DFT results

## cubic RbW (Pm-3m)
PBEsol results
remark: doubtful: the cell and its end members may not have kept one structure
mixing energy relative to Rb and W in the Im-3m structure: 3560 meV atom⁻¹